Computed values

Compound & Symmetry & System & Method & Remark & Result \\
\hline
Pa$_{3}$Cs$_{4}$O$_{10}$ & I4/mmm & 300 K & r²SCAN & metallic, and in good metals electrons carry most of the heat; the lattice part leaves out scattering by electrons, so may be too high & phonon thermal conductivity 3.2 W/m·K; lattice thermal conductivity κ$_{pure}$ of isotopically pure material 3.2 W/m·K; lattice thermal conductivity at a crystallite size of 100 nm 2.5 W/m·K; lattice component of thermal diffusivity 1.6 mm²/s; isochoric heat capacity Cv 1.95 MJ/(m³ K); anharmonic phonon line width in % of frequency (heat-capacity-weighted average) 2.9 \\
ZnSr$_{2}$AsN & P2$_{1}$/m & - & r²SCAN & - & lattice vibrational free energy at 50 K 34 meV/atom; lattice vibrational free energy at 100 K 30 meV/atom; lattice vibrational free energy at 200 K 11 meV/atom; lattice vibrational free energy at 298 K -19 meV/atom; lattice vibrational free energy at 600 K -152 meV/atom; lattice vibrational free energy at 1000 K -388 meV/atom \\